DFT results

Compound, Space group, Theory, Result
Al5Nb, P6_322, r²SCAN, unit cell volume 191.7 Å³; number of formula units Z 2
Bi2LaCs3, Ibam, r²SCAN, unit cell volume (Z = 4) 1365 Å³
CdLi2I4, P-42m, LDA, volume of the conventional unit cell 230.6 Å³; number of atoms in the cell 7
CoNb3P6O24, P1, r2SCAN+U, unit cell volume (Z = 1) 477.0 Å³
Ga2Mg2O3, R-3m, r²SCAN, "volume of the conventional unit cell (hexagonal axes, Z = 3) 267.3 Å³; volume per atom 12.73 Å³"
GaBr2, P-3m1, BEEF-vdW, unit cell volume 92.37 Å³; number of atoms in the cell 3; volume per atom 30.79 Å³
hcp Zr, -, PBE, cell volume (2 atoms) 46.80 Å³
NbTaCSe2, C2/m, BEEF-vdW, volume of the conventional unit cell (20 atoms) 370.8 Å³
BiF4, Cmcm, r2SCAN+rVV10, cell volume V 287.8 Å³; number of atoms in the cell 20; volume per atom 14.39 Å³
Ag2PdO2, Immm, PBE+D3, cell volume V 135.8 Å³; number of atoms in the cell 10
ZrV2TaN4, P2/m, PBEsol, conventional cell volume (Z = 1) 78.62 Å³; volume per atom 9.827 Å³
InCuCs2Cl6, Fm-3m, PET-OMat-S (machine-learned potential), unit-cell volume 1110 Å³; number of atoms in the cell 40
RuZrSc4, P4/mmm, r²SCAN, volume of the conventional unit cell (6 atoms) 132.6 Å³
Al5CoRu5Nb, I-4m2, r²SCAN, volume of the conventional unit cell (Z = 2) 322.1 Å³
TiSr6O8, Fm-3m, PBEsol, unit-cell volume 993.2 Å³; number of formula units Z 4
CoNbGe, Pnma, r2SCAN+rVV10+SOC, unit cell volume 165.9 Å³; number of formula units Z 4
NiMo2, I4/mcm, PET-OMat-S (machine-learned potential), unit-cell volume 169.6 Å³; number of atoms in the cell 12
Mn4Rb8F19, Pm-3m, r2SCAN+U, unit cell volume 576.3 Å³; number of formula units Z 1
InCe3Rb3S8, R-3m, r2SCAN+rVV10, "unit cell volume (hexagonal axes, Z = 3) 1343 Å³"
CoRuMo, P6_3/mmc, MACE-MPA-0 (machine-learned potential), unit-cell volume (Z = 2) 79.71 Å³; volume per atom 13.29 Å³
ordered Sn0.5Ge0.25Si0.25, Pmm2, revTPSS, volume of the unit cell (4 atoms) 109.7 Å³
W3Nb, Immm, r2SCAN+SOC, unit-cell volume (8 atoms) 130.6 Å³
Hf3Si3N8, C2, PBE, cell volume V 331.7 Å³; number of atoms in the cell 28; volume per atom 11.85 Å³
PdSi, Pm-3m, r²SCAN, volume of the conventional unit cell (Z = 1) 27.92 Å³; volume per atom 13.96 Å³
PtSrO3, P6_3/mmc, PBEsol, cell volume V (10 atoms) 138.4 Å³
Ca2N, R-3m, PBE, cell volume V (hexagonal axes) 217.2 Å³; number of formula units Z 3
L12 PtFe3, Pm-3m, SevenNet-0 (machine-learned potential), cell volume 52.31 Å³; number of formula units Z 1
SnMg2O4, C2/m, PBEsol, unit cell volume 160.0 Å³; number of formula units Z 2
PdRh4Ta5, P4/mmm, r²SCAN, unit cell volume 157.1 Å³; number of atoms in the cell 10
InGa3As3Sb, Pm, optPBE-vdW, unit cell volume (8 atoms) 217.4 Å³; volume per atom 27.17 Å³
CoFe2La6Ba3, P-31m, MACE-MPA-0 (machine-learned potential), cell volume (12 atoms) 440.2 Å³
zinc-blende CdSe, F-43m, MACE-MPA-0 (machine-learned potential), conventional cell volume 242.4 Å³; number of atoms in the cell 8